Simulation summary

crystal & space group & case & method & remark & result \\
\hline
rubidium copper tantalum telluride (RbCu$_2$TaTe$_4$) & #40 & holes in the valence band & HSE06 + SOC & - & Seebeck coefficient (1e+18 cm⁻³ doping, 600 K) 616 μV K⁻¹; Seebeck coefficient (1e+19 cm⁻³ doping, 600 K) 419 μV K⁻¹; Seebeck coefficient (1e+20 cm⁻³ doping, 600 K) 229 μV K⁻¹; Seebeck coefficient (1e+21 cm⁻³ doping, 600 K) 84 μV K⁻¹ \\
GaS & P-6m2 & holes & r²SCAN + SOC & - & Seebeck coefficient (1e+18 cm⁻³ doping, 600 K) 578 μV K⁻¹; Seebeck coefficient (1e+19 cm⁻³ doping, 600 K) 380 μV K⁻¹; Seebeck coefficient (1e+20 cm⁻³ doping, 600 K) 188 μV K⁻¹ \\
HfTiO4 & P1 & holes & HSE06 + SOC & - & Seebeck coefficient (1e+18 cm⁻³ doping, 600 K) 796 μV K⁻¹; Seebeck coefficient (1e+19 cm⁻³ doping, 600 K) 598 μV K⁻¹; Seebeck coefficient (1e+20 cm⁻³ doping, 600 K) 401 μV K⁻¹; Seebeck coefficient (1e+21 cm⁻³ doping, 600 K) 213 μV K⁻¹ \\
AgCuHgSnS$_4$ & #82 & electron transport & HSE06 + SOC & - & Seebeck coefficient (1e+18 cm⁻³ doping, 600 K) -314 μV K⁻¹; Seebeck coefficient (1e+19 cm⁻³ doping, 600 K) -142 μV K⁻¹; Seebeck coefficient (1e+20 cm⁻³ doping, 600 K) -49 μV K⁻¹ \\
chalcopyrite BeSnAs$_2$ & #122 & holes in the valence band & r²SCAN + SOC & The undoped crystal's own electrons and holes change the coefficient by 10 μV/K or more up to 10¹⁸ per cm³ at 900 K, and the second set's often at heavier doping and lower temperature too. Those values hang on the gap, and on giving electrons and holes the same relaxation time. r2SCAN usually makes a gap too narrow. HSE06 gives these bands a gap of 1.22 eV & Seebeck coefficient (1e+18 cm⁻³ doping, 600 K) 533 μV K⁻¹; Seebeck coefficient (1e+19 cm⁻³ doping, 600 K) 340 μV K⁻¹; Seebeck coefficient (1e+20 cm⁻³ doping, 600 K) 172 μV K⁻¹; Seebeck coefficient (1e+21 cm⁻³ doping, 600 K) 70 μV K⁻¹ \\
SnO & Pbcm & holes & r²SCAN + SOC & - & Seebeck coefficient (1e+18 cm⁻³ doping, 600 K) 761 μV K⁻¹; Seebeck coefficient (1e+19 cm⁻³ doping, 600 K) 563 μV K⁻¹; Seebeck coefficient (1e+20 cm⁻³ doping, 600 K) 365 μV K⁻¹; Seebeck coefficient (1e+21 cm⁻³ doping, 600 K) 172 μV K⁻¹ \\
Ba$_2$HfSe$_2$S$_2$ & #139 & electron transport & r²SCAN + SOC & The undoped crystal's own electrons and holes change the coefficient by 10 μV/K or more up to 10¹⁸ per cm³ at 900 K, and the second set's often at heavier doping and lower temperature too. Those values hang on the gap, and on giving electrons and holes the same relaxation time. r2SCAN usually makes a gap too narrow. HSE06 gives these bands a gap of 1.27 eV & Seebeck coefficient (1e+18 cm⁻³ doping, 600 K) -507 μV K⁻¹; Seebeck coefficient (1e+19 cm⁻³ doping, 600 K) -309 μV K⁻¹; Seebeck coefficient (1e+20 cm⁻³ doping, 600 K) -117 μV K⁻¹ \\
BaSrYNbO$_6$ & #2 & electron transport & r²SCAN + SOC & - & Seebeck coefficient (1e+18 cm⁻³ doping, 600 K) -721 μV K⁻¹; Seebeck coefficient (1e+19 cm⁻³ doping, 600 K) -523 μV K⁻¹; Seebeck coefficient (1e+20 cm⁻³ doping, 600 K) -327 μV K⁻¹; Seebeck coefficient (1e+21 cm⁻³ doping, 600 K) -146 μV K⁻¹ \\
Cu$_3$POSe$_3$ & #8 & holes in the valence band & HSE06 + SOC & - & Seebeck coefficient (1e+18 cm⁻³ doping, 600 K) 536 μV K⁻¹; Seebeck coefficient (1e+19 cm⁻³ doping, 600 K) 340 μV K⁻¹; Seebeck coefficient (1e+20 cm⁻³ doping, 600 K) 162 μV K⁻¹; Seebeck coefficient (1e+21 cm⁻³ doping, 600 K) 61 μV K⁻¹ \\
yttrium scandium nitride (Y$_2$ScN$_3$) & #164 & holes in the valence band & HSE06 + SOC & - & Seebeck coefficient (1e+18 cm⁻³ doping, 600 K) 595 μV K⁻¹; Seebeck coefficient (1e+19 cm⁻³ doping, 600 K) 398 μV K⁻¹; Seebeck coefficient (1e+20 cm⁻³ doping, 600 K) 215 μV K⁻¹; Seebeck coefficient (1e+21 cm⁻³ doping, 600 K) 77 μV K⁻¹ \\
barium gold arsenide (Ba$_2$AuAs) & #225 & electron transport & r²SCAN + SOC & The undoped crystal's own electrons and holes change the coefficient by 10 μV/K or more up to 10¹⁹ per cm³ at 900 K, and the second set's often at heavier doping and lower temperature too. Those values hang on the gap, and on giving electrons and holes the same relaxation time. r2SCAN usually makes a gap too narrow. HSE06 gives these bands a gap of 0.86 eV & Seebeck coefficient (1e+18 cm⁻³ doping, 600 K) -556 μV K⁻¹; Seebeck coefficient (1e+19 cm⁻³ doping, 600 K) -363 μV K⁻¹; Seebeck coefficient (1e+20 cm⁻³ doping, 600 K) -178 μV K⁻¹; Seebeck coefficient (1e+21 cm⁻³ doping, 600 K) -59 μV K⁻¹ \\
lanthanum telluride (LaTe$_3$) & #63 & electron transport & r²SCAN + SOC & The undoped crystal's own electrons and holes change the coefficient by 10 μV/K or more up to 10²¹ per cm³ at 300 K, up to 10²¹ at 600 K and up to 10²¹ at 900 K, and the second set's often at heavier doping and lower temperature too. Those values hang on the overlap, and on giving electrons and holes the same relaxation time. r2SCAN can close a real gap. HSE06 gives these bands no gap & Seebeck coefficient (1e+18 cm⁻³ doping, 600 K) -4 μV K⁻¹; Seebeck coefficient (1e+19 cm⁻³ doping, 600 K) -4 μV K⁻¹; Seebeck coefficient (1e+20 cm⁻³ doping, 600 K) -4 μV K⁻¹ \\
bismuth niobium oxide (BiNbO$_4$) & #2 & holes in the valence band & HSE06 + SOC & - & Seebeck coefficient (1e+18 cm⁻³ doping, 600 K) 659 μV K⁻¹; Seebeck coefficient (1e+19 cm⁻³ doping, 600 K) 460 μV K⁻¹; Seebeck coefficient (1e+20 cm⁻³ doping, 600 K) 262 μV K⁻¹; Seebeck coefficient (1e+21 cm⁻³ doping, 600 K) 73 μV K⁻¹ \\
orthorhombic CaTa$_2$O$_6$ & - & electron transport & r²SCAN + SOC & - & Seebeck coefficient (1e+18 cm⁻³ doping, 600 K) -699 μV K⁻¹; Seebeck coefficient (1e+19 cm⁻³ doping, 600 K) -501 μV K⁻¹; Seebeck coefficient (1e+20 cm⁻³ doping, 600 K) -306 μV K⁻¹; Seebeck coefficient (1e+21 cm⁻³ doping, 600 K) -136 μV K⁻¹ \\
2H-WS$_2$ & #194 & electron transport & HSE06 + SOC & - & Seebeck coefficient (1e+18 cm⁻³ doping, 600 K) -689 μV K⁻¹; Seebeck coefficient (1e+19 cm⁻³ doping, 600 K) -491 μV K⁻¹; Seebeck coefficient (1e+20 cm⁻³ doping, 600 K) -298 μV K⁻¹; Seebeck coefficient (1e+21 cm⁻³ doping, 600 K) -127 μV K⁻¹ \\
aluminum tungsten oxide (Al$_2$WO$_6$) & #136 & electron transport & r²SCAN + SOC & - & Seebeck coefficient (1e+18 cm⁻³ doping, 600 K) -610 μV K⁻¹; Seebeck coefficient (1e+19 cm⁻³ doping, 600 K) -412 μV K⁻¹; Seebeck coefficient (1e+20 cm⁻³ doping, 600 K) -222 μV K⁻¹; Seebeck coefficient (1e+21 cm⁻³ doping, 600 K) -77 μV K⁻¹ \\
silver platinum sulfide (AgPt$_2$S$_4$) & #10 & electron transport & HSE06 + SOC & - & Seebeck coefficient (1e+18 cm⁻³ doping, 600 K) -557 μV K⁻¹; Seebeck coefficient (1e+19 cm⁻³ doping, 600 K) -361 μV K⁻¹; Seebeck coefficient (1e+20 cm⁻³ doping, 600 K) -181 μV K⁻¹; Seebeck coefficient (1e+21 cm⁻³ doping, 600 K) -70 μV K⁻¹ \\
Zr$_4$O$_5$N$_2$ & #108 & holes in the valence band & r²SCAN + SOC & - & Seebeck coefficient (1e+18 cm⁻³ doping, 600 K) 734 μV K⁻¹; Seebeck coefficient (1e+19 cm⁻³ doping, 600 K) 536 μV K⁻¹; Seebeck coefficient (1e+20 cm⁻³ doping, 600 K) 338 μV K⁻¹; Seebeck coefficient (1e+21 cm⁻³ doping, 600 K) 140 μV K⁻¹ \\
C$_4$H$_{14}$Li$_2$O$_{12}$P$_4$ & #15 & electron transport & r²SCAN + SOC & - & Seebeck coefficient (1e+18 cm⁻³ doping, 600 K) -543 μV K⁻¹; Seebeck coefficient (1e+19 cm⁻³ doping, 600 K) -346 μV K⁻¹; Seebeck coefficient (1e+20 cm⁻³ doping, 600 K) -163 μV K⁻¹; Seebeck coefficient (1e+21 cm⁻³ doping, 600 K) -36 μV K⁻¹ \\
scheelite SrWO4 & I41/a & holes & HSE06 + SOC & - & Seebeck coefficient (1e+18 cm⁻³ doping, 600 K) 806 μV K⁻¹; Seebeck coefficient (1e+19 cm⁻³ doping, 600 K) 608 μV K⁻¹; Seebeck coefficient (1e+20 cm⁻³ doping, 600 K) 411 μV K⁻¹; Seebeck coefficient (1e+21 cm⁻³ doping, 600 K) 222 μV K⁻¹ \\
Cs2NaAl3F12 & R-3m & electrons & HSE06 + SOC & - & Seebeck coefficient (1e+18 cm⁻³ doping, 600 K) -492 μV K⁻¹; Seebeck coefficient (1e+19 cm⁻³ doping, 600 K) -296 μV K⁻¹; Seebeck coefficient (1e+20 cm⁻³ doping, 600 K) -122 μV K⁻¹ \\
Nd-Ag-Pb compound NdAgPb & #186 & electron transport & r²SCAN + SOC & The undoped crystal's own electrons and holes change the coefficient by 10 μV/K or more up to 10²¹ per cm³ at 300 K, up to 10²¹ at 600 K and up to 10²¹ at 900 K, and the second set's often at heavier doping and lower temperature too. Those values hang on the overlap, and on giving electrons and holes the same relaxation time. r2SCAN can close a real gap. In the DFT code and without spin-orbit coupling, HSE06 gives these bands no gap & Seebeck coefficient (1e+18 cm⁻³ doping, 600 K) -31 μV K⁻¹; Seebeck coefficient (1e+19 cm⁻³ doping, 600 K) -32 μV K⁻¹; Seebeck coefficient (1e+20 cm⁻³ doping, 600 K) -35 μV K⁻¹; Seebeck coefficient (1e+21 cm⁻³ doping, 600 K) -43 μV K⁻¹ \\
Cd2Ge2AsP3 & C2 & holes & r²SCAN + SOC & The undoped crystal's own electrons and holes change the coefficient by 10 μV/K or more up to 10¹⁸ per cm³ at 900 K, and the second set's often at heavier doping and lower temperature too. Those values hang on the gap, and on giving electrons and holes the same relaxation time. r2SCAN usually makes a gap too narrow. HSE06 gives these bands a gap of 1.34 eV & Seebeck coefficient (1e+18 cm⁻³ doping, 600 K) 542 μV K⁻¹; Seebeck coefficient (1e+19 cm⁻³ doping, 600 K) 351 μV K⁻¹; Seebeck coefficient (1e+20 cm⁻³ doping, 600 K) 196 μV K⁻¹; Seebeck coefficient (1e+21 cm⁻³ doping, 600 K) 91 μV K⁻¹ \\